DFT results

compound  symmetry  method  remark  result
As2SeTe2  R-3m  PET-OMAD-S+D3(BJ) (machine-learned potential)  -  volume of the conventional unit cell (hexagonal axes) 361.4 Å³; number of formula units Z 3
wurtzite indium monoarsenide  -  GFN1-xTB (tight binding)  -  volume of the conventional unit cell (4 atoms) 112.4 Å³
In2AsSb  P3m1  LDA  -  cell volume (12 atoms) 370.4 Å³
zirconium(IV) silicate  Pmma  MACE-MPA-0 (machine-learned potential)  -  unit cell volume (Z = 2) 284.6 Å³; volume per atom 23.72 Å³
Li2CuGe2  I41/amd  r2SCAN  -  unit cell volume (Z = 4) 298.0 Å³; volume per atom 14.90 Å³
B2 MnRh  -  PBEsol  not the ground state  conventional cell volume 26.57 Å³; number of formula units Z 1; volume per atom 13.28 Å³
Hf2Si2PI  P4mm  PBEsol  -  volume of the unit cell 113.5 Å³; number of formula units Z 1; volume per atom 18.92 Å³
InHfTaN4  Ima2  r2SCAN  -  unit cell volume (Z = 4) 367.6 Å³
CsCl-type CoBe  -  r2SCAN  -  cell volume V 17.04 Å³; number of formula units Z 1; volume per atom 8.520 Å³
BaMgSi  Pnma  LDA  -  conventional cell volume (Z = 4) 309.4 Å³
monoclinic Cu2SiS3  -  PET-OMat-S+D3(BJ) (machine-learned potential)  -  volume of the unit cell (Z = 4) 409.5 Å³
Mg4W2O9  C2/c  r2SCAN+U  -  conventional cell volume 642.0 Å³; number of atoms in the cell 60